First-principles data

r²SCAN predicts that GaNi3Sc4 (space group R-3m) has an energy above the convex hull of 23 meV/atom, an atomization energy per atom of 4.62 eV/atom, an electronic DOS g(EF) of 0.53 per eV per atom, an unrenormalised electronic heat capacity coefficient of 10.08 mJ/(mol K²) and a volumetric mass density of 5.40 g/cm³.
r²SCAN gives Sb2ScYZr2 (space group I4mm) an energy above the convex hull of 25 meV/atom, an atomization energy per atom of 4.98 eV/atom, an electronic DOS g(EF) of 0.96 per eV per atom, an unrenormalised electronic heat capacity coefficient of 13.50 mJ/(mol K²), a volumetric mass density of 6.37 g/cm³ and a spin-orbit-corrected formation energy per atom of -0.873 eV/atom.
r²SCAN+rVV10 gives melt-quenched amorphous SiC4.556 (2.931 g/cc) (remark: a learned potential made the glass) a phonon contribution to the entropy at 300 K of 0.819 k_B per atom and a zero-point energy (ZPE) of 142 meV/atom.
r²SCAN gives Bi2NiTi4 (space group I4/mcm) an energy above the convex hull of 0.0 meV/atom, an atomization energy per atom of 4.33 eV/atom, an electronic DOS g(EF) of 0.41 per eV per atom, an unrenormalised electronic heat capacity coefficient of 6.79 mJ/(mol K²), a volumetric mass density of 8.16 g/cm³ and a spin-orbit-corrected formation energy per atom of -0.316 eV/atom.
r²SCAN predicts that MgPtZn (space group Cmcm) has an energy above the convex hull of 35 meV/atom, an atomization energy per atom of 3.60 eV/atom, an electronic DOS g(EF) of 0.34 per eV per atom, an unrenormalised electronic heat capacity coefficient of 2.40 mJ/(mol K²), a volumetric mass density of 9.51 g/cm³ and a spin-orbit-corrected formation energy per atom of -0.624 eV/atom.
r²SCAN+rVV10 predicts that ZrBi2 (space group I4/mcm) has an energy above the convex hull of 6 meV/atom, an atomization energy per atom of 4.07 eV/atom, an electronic DOS g(EF) of 0.21 per eV per atom, an unrenormalised electronic heat capacity coefficient of 1.47 mJ/(mol K²), a volumetric mass density of 10.71 g/cm³ and a spin-orbit-corrected formation energy per atom of -0.342 eV/atom.
GGA-PBEsol gives MgYCu2 (space group Fm-3m) a lowest ω_opt(Γ) (< 0 if imaginary) of 81.81 cm-1, an isotropically averaged linear thermal expansion coefficient (TEC) at 300 K of 15.87 ppm/°C, a Grüneisen parameter at 300 K of 1.612, a constant-pressure heat capacity (Cp) at 300 K of 99.52 J/(mol K) and an entropy at 298.15 K of 153.36 J/(mol K).
r²SCAN predicts that Cu2Eu (space group Imma) has an energy above the convex hull of 2 meV/atom, an atomization energy per atom of 3.43 eV/atom, an electronic DOS g(EF) of 0.52 per eV per atom, an unrenormalised electronic heat capacity coefficient of 3.69 mJ/(mol K²) and a volumetric mass density of 8.10 g/cm³.
r²SCAN gives Al2CdS3Se (space group P1) a phonon entropy Sph(50 K) of 24.5 J/(mol K), a phonon entropy Sph(100 K) of 67.2 J/(mol K), a phonon entropy Sph(200 K) of 143.5 J/(mol K), a phonon entropy Sph(298 K) of 200.9 J/(mol K), a phonon entropy Sph(600 K) of 313.6 J/(mol K) and a phonon entropy Sph(1000 K) of 401.1 J/(mol K).
r²SCAN gives Fe-alloyed AuSn (Fe site fraction 3/10 on the Au sublattice) (remark: it fails the test of stability) a relative formation volume of -0.227 %, a formation enthalpy of -0.0890 eV/atom and a formation energy relative to competing phases of 0.065 eV/atom.
r²SCAN+rVV10 predicts that SbSe2 (space group C2/m) has a phonon entropy Sph(50 K) of 22.5 J/(mol K), a phonon entropy Sph(100 K) of 54.6 J/(mol K), a phonon entropy Sph(200 K) of 99.0 J/(mol K), a phonon entropy Sph(298 K) of 127.2 J/(mol K), a phonon entropy Sph(600 K) of 178.5 J/(mol K) and a phonon entropy Sph(1000 K) of 216.6 J/(mol K).
r²SCAN gives B4CaIr4 (space group P42/n) an energy above the convex hull of 0.0 meV/atom, an atomization energy per atom of 6.70 eV/atom, an electronic DOS g(EF) of 0.51 per eV per atom, an unrenormalised electronic heat capacity coefficient of 10.71 mJ/(mol K²), a volumetric mass density of 12.37 g/cm³ and a spin-orbit-corrected formation energy per atom of -0.536 eV/atom.